BEEF-vdW predicts that Nb4InZnC2 (space group P-6m2) has a cell volume V of 123.3 Å³ and a number of atoms in the cell of 8.